Ag2H6LiRh in Fm-3m, #225 by DFT-PBEsol => hole mass (harmonic mean over directions) 1.008 m_e, shear modulus (Hill average) 16.57 GPa, Young's modulus (Hill average) 46.53 GPa, elastic constant C11 112.2 GPa, elastic constant C12 64.94 GPa, elastic constant C44 13.02 GPa
YSbSe3 in P21/m by r2SCAN + SOC (remark: The undoped crystal's own electrons and holes change the coefficient by 10 μV/K or more up to 10¹⁸ per cm³ at 900 K, and the second set's often at heavier doping and lower temperature too. Those values hang on the gap, and on giving electrons and holes the same relaxation time. r2SCAN usually makes a gap too narrow. HSE06 gives these bands a gap of 1.27 eV) => undoped Seebeck coefficient with scattering by density of states (600 K) -166 μV/K, undoped Seebeck coefficient with scattering by density of states (900 K) -214 μV/K